First-principles data

DFT-PBEsol gives FeSbSe (P21/c) (+2.4% biaxial strain in the (001) plane, other dimensions held) an energy relative to the unstrained cell of 19.38 meV/atom and a mean in-plane stress, positive in tension of 7.039 GPa.
DFT-r2SCAN gives Al5C3N (P63/mmc) a theoretical least direct gap of 2.56 eV.
DFT-HSE06 predicts that Co3Rh5 (P4/mmm) (on the lattice of Co3Pd5) has a magnetic moment of 1.52 μB per atom.
DFT-HSE06 predicts that Ag4CS6Si (Pm) has a theoretical band gap of 1.19 eV.